Crystal	Symmetry	Functional	E(VB) − E(VB−1) [eV]
H1 Rb3 Te1	Pm$\bar{3}$m, No. 221	r²SCAN+rVV10	0.00
Cu2InAlS4	I-42m	DFT (r2SCAN)	0.00
B2 O6 Tl1 Y1	R$\bar{3}$, No. 148	DFT (r2SCAN)	0.34
Be1 S2 Zn1	Cm, No. 8	DFT (r2SCAN)	0.01
Ba1 O1 Sr1 Te1	Cmcm, No. 63	r²SCAN+rVV10	0.38
Ag1 Cl5 K2 Zn1	Cmc2$_1$, No. 36	r²SCAN+rVV10	0.00